Calculated properties

Crystal & Space group & Functional & Result \\
\hline
LuCu6O8 & Fm-3m, cubic & DFT-PBEsol & unit cell volume (Z = 4) 767.4 Å³ \\
TaNi6Sb & P4/mmm, tetragonal & DFT-r2SCAN & cell volume (Z = 1) 98.63 Å³ \\
weberite-type Gd3NbO7 & Cmcm, orthorhombic & DFT-r2SCAN & unit cell volume (Z = 4) 593.6 Å³ \\
Pt2S3 & R-3m & r²SCAN+rVV10 & cell volume V (hexagonal axes) 540.0 Å³; number of formula units Z 6 \\
PdTaF6 & Fm-3m & MACE-MPA-0 (machine-learned potential) & unit cell volume 664.4 Å³; number of formula units Z 4; volume per atom 20.76 Å³ \\
AlB2-type TaB2 & P6/mmm & MACE-MPA-0 (machine-learned potential) & unit cell volume (Z = 1) 27.66 Å³ \\
Al2Ga2GeO8 & C2/m & DFT-r2SCAN & volume of the conventional unit cell 272.2 Å³; number of atoms in the cell 26 \\
Ba2AuGa4Ge3 & P-4m2, tetragonal & DFT-r2SCAN & conventional cell volume 229.0 Å³; number of formula units Z 1 \\
W17O47 & P2/m, monoclinic & DFT-r2SCAN & cell volume 860.2 Å³; number of formula units Z 1 \\
CaSi2 & I4_1/amd, tetragonal & DFT-r2SCAN & volume of the unit cell 246.2 Å³; number of atoms in the cell 12 \\
Lu3Au3Sb4 & I-43d & DFT-HSE06 & cell volume V 939.2 Å³; number of atoms in the cell 40 \\
Mg2PdAl & P63/mmc & PET-MAD-S 1.6 (machine-learned potential) & volume of the conventional unit cell (8 atoms) 142.9 Å³; volume per atom 17.87 Å³ \\